Calculated properties

When a C-for-O substitution (C_O) in calcite-type ScBO3 is calculated with HSE06, the (-/2-) CTL above the VBM is 4.61 eV and the (-/2-) CTL below the CBM is 1.69 eV.
We ran r2SCAN+rVV10 with HSE06 band edges on H in an interstitial position (H_i) in α-La2S3 and found that its (+/-) CTL above the VBM is 1.37 eV and its (+/-) CTL below the CBM is 0.35 eV.
When interstitial H in Ca2P2S6 (P21/c) is calculated with DD-RSH-CAM (remark: further charges may be stable), the (+/-) CTL above the VBM is 2.80 eV and the (+/-) CTL below the CBM is 2.12 eV.
When an In-on-S antisite (In_S) in CaIn2S4 (Cccm, no. 66) (8l site at (0.21, 0.93, 0)) is calculated with HSE06 (remark: further charges may be stable), the (3+/+) CTL above the VBM is 1.19 eV, the (3+/+) CTL below the CBM is 1.92 eV, the (+/0) CTL above the VBM is 2.23 eV, the (+/0) CTL below the CBM is 0.87 eV, the (0/-) CTL above the VBM is 2.51 eV and the (0/-) CTL below the CBM is 0.60 eV.
When a Sn self-interstitial (Sn_i) in ordered Sn0.75Ge0.25O2 (Immm, no. 71) is calculated with HSE06 (remark: further charges may be stable), the (4+/2+) CTL above the VBM is 1.82 eV, the (4+/2+) CTL below the CBM is 1.08 eV, the (2+/+) CTL above the VBM is 2.81 eV, the (2+/+) CTL below the CBM is 0.08 eV, the (+/0) CTL above the VBM is 2.87 eV and the (+/0) CTL below the CBM is 0.02 eV.
We ran r2SCAN on an Y–La defect pair (Y_Zr–La_Zr) in zircon (ZrSiO4) and found that its (-/2-) CTL above the VBM is 0.45 eV.
We ran r2SCAN with HSE06 band edges on interstitial Ta in TbTaO4 (C2/c) (remark: further charges may be stable; 4f levels left out) and found that its (5+/3+) CTL above the VBM is 2.99 eV, its (5+/3+) CTL below the CBM is 2.72 eV, its (3+/2+) CTL above the VBM is 3.61 eV, its (3+/2+) CTL below the CBM is 2.09 eV, its (2+/+) CTL above the VBM is 3.63 eV and its (2+/+) CTL below the CBM is 2.08 eV.
We ran HSE06 on an O-for-S substitution (O_S) in RuPS (P21/c, no. 14) (remark: further charges may be stable) and found that its (2+/0) CTL above the VBM is 0.17 eV, its (2+/0) CTL below the CBM is 1.07 eV, its (0/-) CTL above the VBM is 0.72 eV, its (0/-) CTL below the CBM is 0.51 eV, its (-/2-) CTL above the VBM is 1.09 eV and its (-/2-) CTL below the CBM is 0.15 eV.